Computed values

Ba3Yb2O5Cl2 (space group I4/mmm) was studied in r2SCAN, where its largest on-site spin moment (sphere-integrated) equals 0.92 Bohr magnetons.
BaCaBiAsO6 (space group R3) was studied in HSE06, where its E_f equals -1.96 eV/atom.
Ce2Tc2Si2C (space group C2/m) was studied in r2SCAN, where its silicon 3p occupation number per atom equals 2.8, its mean energy of the filled silicon 3p states measured from the Fermi level equals -2.84 eV, its carbon 2p occupation number per atom equals 3.0 and its mean energy of the filled carbon 2p states measured from the Fermi level equals -3.71 eV.
Within optB88-vdW, TiMo3S2Se6 (space group P3m1) is found to have a mean density of states in a window of roughly ±0.4 eV centred on EF of 0.162 states/eV per atom.
Within r2SCAN, La3Pd2Ge3 (space group Cmcm) is found to have a mean atoms-in-molecules (AIM) charge on La of 1.54 e, a mean atoms-in-molecules (AIM) charge on Pd of -0.94 e and a mean atoms-in-molecules (AIM) charge on Ge of -0.92 e.
Within HSE06, W incorporated on the Hf site in amorphous lanthanum-hafnium-oxygen (18.2 at.% La, 18.2 at.% Hf and 63.6 at.% O) (mean of the individual site values) (remark: this method failed its lab check; a learned potential made the glass) is found to have a transition level ε(2+/1+) measured from the VBM of 3.06 eV, a transition level ε(2+/1+) measured down from the CBM of 2.28 eV, a transition level ε(1+/0) measured from the VBM of 3.64 eV, a transition level ε(1+/0) measured down from the CBM of 1.70 eV, a transition level ε(0/1-) measured from the VBM of 4.19 eV and a transition level ε(0/1-) measured down from the CBM of 1.14 eV.
Hole transport in Hg2ZnO3 (space group Cmc21) was studied in r²SCAN with spin–orbit coupling (remark: The undoped crystal's own electrons and holes change the coefficient by 10 μV/K or more up to 10²⁰ per cm³ at 300 K, up to 10²⁰ at 600 K and up to 10²¹ at 900 K, and the second set's often at heavier doping and lower temperature too. Those values, of which some even have their sign reversed, hang on the gap, and on giving electrons and holes the same relaxation time. r2SCAN usually makes a gap too narrow. HSE06 gives these bands a gap of 0.08 eV), where its (PF/τ)_max (300 K, abs(S) ≥ 100 μV/K) equals 7.0 ×10¹⁰ W/(m K² s).
SiSn (space group Cm) was studied in r2SCAN, where its lattice parameter a equals 11.70 Å, its lattice parameter b equals 4.236 Å, its c equals 14.24 Å, its crystallographic density Dx equals 4.145 g/cc, its mean NN distance equals 2.504 Å and its interaxial angle β in the conventional cell equals 91.20 °.
Within r²SCAN+U, CsMo2O3(PO4)2 (space group P21/c) is found to have a cesium 5p occupation number per atom of 6.0, an occupied Cs 5p band center relative to the valence band maximum of -6.85 eV, a molybdenum 4d occupation number per atom of 3.4, an occupied Mo 4d band center relative to the valence band maximum of -4.97 eV, a phosphorus 3p occupation number per atom of 1.0 and an occupied P 3p band center relative to the valence band maximum of -6.26 eV.
Within r²SCAN+U+rVV10, C2H9Cl2NNiO4 (space group P21) is found to have an absolute value of the nuclear quadrupole coupling constant of nickel of 12.9 MHz and a highest zero-field quadrupole resonance frequency of the Ni nuclei of 6.45 MHz.
Within r²SCAN with spin–orbit coupling, hole transport in K2LiAlP2 (space group Ibam) is found to have a Seebeck coefficient S at T = 300 K and doping concentration 1e+18 cm⁻³ of 617 μV/K, a Seebeck coefficient S at T = 300 K and doping concentration 1e+19 cm⁻³ of 419 μV/K, a Seebeck coefficient S at T = 300 K and doping concentration 1e+20 cm⁻³ of 221 μV/K and a Seebeck coefficient S at T = 300 K and doping concentration 1e+21 cm⁻³ of 50 μV/K.
Within r2SCAN, Y2MgPt3Si4 (space group P-4m2) is found to have a rigidity modulus of 56.3 GPa, an E of 149 GPa, a Poisson's ratio ν of 0.32, a crystallographic density Dx of 8.49 g/cc, a hydrostatic bulk modulus of 139 GPa and an A^U of 0.33.